Calculated properties

With r2SCAN meta-GGA, we obtain for an interstitial B atom in hexagonal LiTaO2 (space group P6_3/mmc) (remark: with one O atom pushed out of its site) a binding energy of a single interstitial B atom of -4.71 eV and an excess volume of the cell with one added B atom over the pristine cell of 18.0 Å³.